Computed values

Formula & Symmetry & System & Functional & Remark & Result \\
\hline
ScPtGaAl & C2/m & - & r²SCAN & - & shear modulus 61.9 GPa; Young's modulus 160 GPa; Poisson ratio 0.29; density 8.19 g/cm³; hydrostatic bulk modulus 125 GPa; universal anisotropy index 0.65 \\
Mo$_2$Pt & Cmcm & (111) facet & r²SCAN & - & work function 4.0 eV \\
Nb2NiPt & P2/m & +1.5% biaxial strain in the (001) plane, other dimensions held & SCAN+rVV10 & - & density of states within about 0.2 eV of the Fermi level 0.976 states/eV per atom \\
WOBr$_2$I$_2$ & P$\bar{1}$ & P-1 order with 57% unlike pairs & r²SCAN+rVV10 & - & energy relative to the C2/m order 6.481 meV/atom \\
Sc$_2$Ir$_5$AlB$_2$ & P4/mbm & - & r²SCAN & - & electrons per atom (filled shells, B 2p) 2.6; band centre from the Fermi level (filled shells, B 2p) -5.52 eV \\
Ti$_4$Zn$_3$Ga & Pmmm & - & r²SCAN & - & plasma frequency 4.01 eV; rms Fermi velocity 4.60 ×10⁵ m/s; resistivity times mean free path 14.7 ×10⁻¹⁶ Ω m²; lowest plasma frequency 2.94 eV; highest plasma frequency 4.67 eV; resistivity times mean free path along best axis 11.0 ×10⁻¹⁶ Ω m² \\
GaN0.969P0.031 & F-43m & random alloy & r²SCAN & - & mixing energy 29.4 meV/atom; interaction parameter 1.970 eV per shared site; density 6.03 g/cm³; volume above Vegard's law 0.0 % \\
C$_{15}$H$_{12}$AuNO$_2$ & P$\bar{1}$ & - & r²SCAN+rVV10 & - & electron mass (at 9° from [110]) 0.97 m_e; electron mass (at 17° from [1−10]) 1.5 m_e; electron mass (at 3° from the normal to the ab plane) 13 m_e \\
PtRu$_3$ & Pm$\bar{3}$m & - & GGA-PBEsol & - & volume 14 Å³ per atom \\
CaBi$_4$O$_9$ & P2/c & - & r²SCAN & - & elastic constant (C44) 46.5 GPa; elastic constant (C55) 49.8 GPa; elastic constant (C66) 22.0 GPa; elastic constant (C15) -6.9 GPa; elastic constant (C25) 1.3 GPa; elastic constant (C35) -7.2 GPa \\
In7N2P5 & I-4m2 & - & r²SCAN & doubtful & median energy of the optical transitions 4.366 eV \\
Fe3NiP2 & Pmc21 & - & r²SCAN & - & plasma frequency 1.87 eV; rms Fermi velocity 1.97 ×10⁵ m/s; resistivity times mean free path 30.2 ×10⁻¹⁶ Ω m²; lowest plasma frequency 1.76 eV; highest plasma frequency 2.06 eV; resistivity times mean free path along best axis 26.4 ×10⁻¹⁶ Ω m² \\
Ba$_2$BeN$_2$ & I4/mmm & +1.5% uniaxial strain along [100], other dimensions held & GGA-PBEsol & doubtful & mean electronic relative permittivity 6.698; long-wavelength refractive index (mean over directions) 2.588 \\
TaRu2Te6 & C2/m & - & r²SCAN+rVV10 & - & nearest neighbours (Ru–Te) 2.57 Å; nearest neighbours (Ta–Te) 2.78 Å \\
Fr$_2$AgBiBr$_5$Cl & I4mm & - & r²SCAN+D3(BJ)-ATM & - & calculated band gap 1.7 eV \\
La$_2$CoSi$_3$ & Fmmm & - & r²SCAN & metallic, and in good metals electrons carry most of the heat & bulk over shear modulus 1.41; longitudinal sound speed 5.64 km/s; transverse sound speed 3.41 km/s; mean sound speed 3.77 km/s; Debye temperature 405 K; minimum lattice thermal conductivity 0.90 W/(m K) \\
Y3ScAl8 & P3m1 & - & r²SCAN & - & resistivity times mean free path along worst axis 16.6 ×10⁻¹⁶ Ω m² \\
NbV3Mn4 & Pmmm & - & r²SCAN with spin–orbit coupling & - & orbital moments (spins along c, Nb) -0.021 μB; orbital moments (spins along a, Nb) -0.020 μB \\
LaScAu2Ga2 & P-3m1 & - & r²SCAN & - & electrons per atom (filled shells, La 5d) 2.0; band centre from the Fermi level (filled shells, La 5d) -2.33 eV; electrons per atom (filled shells, La 4f) 0.2; band centre from the Fermi level (filled shells, La 4f) -1.69 eV; electrons per atom (filled shells, Sc 3d) 1.8; band centre from the Fermi level (filled shells, Sc 3d) -2.33 eV \\
Mg$_3$Rh$_2$Pd & Cmmm & - & r²SCAN & - & elastic constant (C11) 208 GPa; elastic constant (C12) 64.0 GPa; elastic constant (C13) 92.3 GPa; elastic constant (C22) 208 GPa; elastic constant (C23) 91.8 GPa; elastic constant (C33) 175 GPa \\
B2AsSb & P-4m2 & +1.5% shear strain between [100] and [001] & GGA-PBEsol & - & energy relative to the unstrained cell 1.319 meV/atom; shear stress 1.790 GPa \\
RuSe & P63/mmc & - & r²SCAN & - & shear modulus 70 GPa; Young's modulus 186 GPa \\
InGa$_2$Sb$_3$ & Cc & (010) facet, InGaSb termination above Sb & r²SCAN+rVV10 & - & surface energy 0.6 J/m² \\
WC-type chromium monocarbide & - & (21$\bar{3}$0) facet, no spin & r²SCAN & - & surface energy 3.5 J/m² \\